{"formula": "LaCuZn2", "sg": "F-43m, #216", "xc": "r²SCAN", "lightness (L*)": 84, "CIELAB a*": 1, "b*": 11, "chroma in the CIE L*a*b* colour space": 11}
{"formula": "BaFeZnGa2", "sg": "P4/mmm, #123", "xc": "r²SCAN", "lightness (L*)": 76, "CIELAB a*": 3, "b*": -2, "chroma in the CIE L*a*b* colour space": 4}
{"formula": "Fe3Co4Ge", "sg": "P4/mmm, #123", "xc": "r²SCAN", "lightness (L*)": 80, "CIELAB a*": 1, "b*": 3, "chroma in the CIE L*a*b* colour space": 3}
{"formula": "Ni9Zn2Sn", "sg": "P4/mmm, #123", "xc": "r²SCAN", "lightness (L*)": 85, "CIELAB a*": -2, "b*": 6, "chroma in the CIE L*a*b* colour space": 6}
{"formula": "Sr2PtAu3", "sg": "Pmm2, #25", "xc": "r²SCAN", "lightness (L*)": 68, "CIELAB a*": 2, "b*": 0.00, "chroma in the CIE L*a*b* colour space": 2}
{"formula": "InGa2", "sg": "I4/mmm", "xc": "r²SCAN", "lightness (L*)": 97, "CIELAB a*": 0.00, "b*": 0.00, "chroma in the CIE L*a*b* colour space": 0.00}
{"formula": "MgPd2P", "sg": "Pnma", "xc": "r²SCAN", "lightness (L*)": 74, "CIELAB a*": 0.00, "b*": 3, "chroma in the CIE L*a*b* colour space": 3}
{"formula": "ZrNiRhZn", "sg": "F-43m, #216", "xc": "r²SCAN", "lightness (L*)": 74, "CIELAB a*": -5, "b*": -3, "chroma in the CIE L*a*b* colour space": 6}
{"formula": "Y6GeAs3S2", "sg": "C2/m, #12", "xc": "r²SCAN", "lightness (L*)": 62, "CIELAB a*": 0.00, "b*": -2, "chroma in the CIE L*a*b* colour space": 2}
{"formula": "Rh4In3Al", "sg": "P4/mmm", "xc": "r²SCAN", "lightness (L*)": 75, "CIELAB a*": 0.00, "b*": 3, "chroma in the CIE L*a*b* colour space": 3}
{"formula": "Ta4Nb5Rh", "sg": "P4/mmm", "xc": "r²SCAN", "lightness (L*)": 82, "CIELAB a*": 2, "b*": 10, "chroma in the CIE L*a*b* colour space": 10}
{"formula": "Sc4Pd3Pt", "sg": "R-3m, #166", "xc": "r²SCAN", "lightness (L*)": 72, "CIELAB a*": 6, "b*": 30, "chroma in the CIE L*a*b* colour space": 30}
{"formula": "Ta3Ru2", "sg": "P4/mmm", "xc": "r²SCAN", "lightness (L*)": 77, "CIELAB a*": 1, "b*": -2, "chroma in the CIE L*a*b* colour space": 2}
{"formula": "Y4Mg3Rh2", "sg": "P2/m, #10", "xc": "r²SCAN", "lightness (L*)": 80, "CIELAB a*": 0.00, "b*": 6, "chroma in the CIE L*a*b* colour space": 6}
{"formula": "Y2Ru5InB2", "sg": "P4/mbm, #127", "xc": "r²SCAN", "lightness (L*)": 70, "CIELAB a*": 10, "b*": -2, "chroma in the CIE L*a*b* colour space": 10}
{"formula": "PdAgGa3", "sg": "C2/m", "xc": "r²SCAN", "lightness (L*)": 85, "CIELAB a*": 2, "b*": 2, "chroma in the CIE L*a*b* colour space": 2}
{"formula": "type-II clathrate Na3Si17", "xc": "r²SCAN", "lightness (L*)": 62, "CIELAB a*": -3, "b*": -11, "chroma in the CIE L*a*b* colour space": 11}
{"formula": "ScZn2Ga", "sg": "Cmcm, #63", "xc": "r²SCAN", "lightness (L*)": 77, "CIELAB a*": 3, "b*": 5, "chroma in the CIE L*a*b* colour space": 6}
{"formula": "Mo3P2", "sg": "Pnma, #62", "xc": "r²SCAN", "lightness (L*)": 77, "CIELAB a*": 1, "b*": -2, "chroma in the CIE L*a*b* colour space": 2}
{"formula": "Sr2Zn3Ga4Ge", "sg": "P-4m2, #115", "xc": "r²SCAN", "lightness (L*)": 80, "CIELAB a*": 2, "b*": 0.00, "chroma in the CIE L*a*b* colour space": 2}
{"formula": "rhombohedral elemental bismuth", "sg": "R-3m, #166", "xc": "r2SCAN+rVV10", "lightness (L*)": 91, "CIELAB a*": -2, "b*": -1, "chroma in the CIE L*a*b* colour space": 2}
{"formula": "Ba3InSn8", "sg": "P3m1, #156", "xc": "r²SCAN", "lightness (L*)": 86, "CIELAB a*": 0.00, "b*": -1, "chroma in the CIE L*a*b* colour space": 1}
{"formula": "RbAg2Br6", "sg": "C2/m", "xc": "r2SCAN+rVV10", "lightness (L*)": 46, "CIELAB a*": 1, "b*": 12, "chroma in the CIE L*a*b* colour space": 12}
{"formula": "Ca3Mg2Zn9", "sg": "Immm, #71", "xc": "r²SCAN", "lightness (L*)": 87, "CIELAB a*": 0.00, "b*": 3, "chroma in the CIE L*a*b* colour space": 3}